Computed values

We ran r²SCAN on SrZr₄(AsO₄)₆ (space group R3̄) and found that its cell volume V (hexagonal axes) is 1684 Å³, its number of formula units Z is 3 and its volume per atom is 16.04 Å³.
We ran PET-OMAD-S (machine-learned potential) on ZrTiIr (space group Imma) and found that its volume of the conventional unit cell (12 atoms) is 205.1 Å³.
We ran r²SCAN+rVV10 on α-HgS and found that its unit cell volume (6 atoms) is 142.9 Å³.
We ran SCAN on CsCl-type LuPd (space group Pm-3m) and found that its volume of the conventional unit cell (Z = 1) is 38.98 Å³.
When Sn (space group P6₃/mmc) is calculated with GGA-PBE, the conventional cell volume (8 atoms) is 294.1 Å³ and the volume per atom is 36.76 Å³.
When MgAu₂Zn₄ (space group P4₂/mnm) is calculated with r²SCAN, the unit cell volume is 233.2 Å³, the number of atoms in the cell is 14 and the volume per atom is 16.66 Å³.
When YMnAl₃ (space group Pnma) is calculated with GGA-PBE, the volume of the unit cell (20 atoms) is 367.8 Å³.
When Bi₃SbAs₂ (space group P3m1) is calculated with r²SCAN, the unit cell volume is 183.2 Å³ and the number of atoms in the cell is 6.
When NaCl-type NpAs is calculated with r²SCAN, the unit cell volume (Z = 4) is 209.2 Å³.
We ran SevenNet-l3i5 (machine-learned potential) on ScInPbCl₆ (space group P312) and found that its unit-cell volume is 299.3 Å³ and its number of formula units Z is 1.
We ran GGA-PBEsol on MnCoSi₂ (space group C2/m) and found that its unit cell volume (8 atoms) is 83.01 Å³ and its volume per atom is 10.38 Å³.
When TlTaS3 (space group Pnma) is calculated with r²SCAN+rVV10, the cell volume (20 atoms) is 459.8 Å³.